Pd5B (Cm, monoclinic) / DFT-r2SCAN / plasma frequency ω_p 4.75 eV / √⟨v_F²⟩ 4.60 ×10⁵ m/s / product of electrical resistivity ρ and carrier mean free path λ 11.0 ×10⁻¹⁶ Ω m² / smallest principal plasma frequency 3.88 eV / largest intraband plasma frequency 5.82 eV / resistivity–mean free path product along the best axis 6.93 ×10⁻¹⁶ Ω m²
AlSb/Zn0.5Cd0.1875Mg0.3125Te on a (110) AlSb substrate / HSE06+SOC (remark: this method failed a lab check: barrier for electrons) / conduction band lineup (Zn0.5Cd0.1875Mg0.3125Te measured from AlSb) -0.0591 eV